Computed values

- Fr2KAmCl6 (Fm-3m): r2SCAN+rVV10 opposite-spin valence band edge below the VBM 1.80 eV, opposite-spin CBM relative to the overall CBM 2.56 eV
- P4/mmm FeNi(100) on I41md NbAs(001), fit 2: r2SCAN+rVV10 d_min (film–substrate) 2.39 Å, work function difference (FeNi minus NbAs) 0.393 eV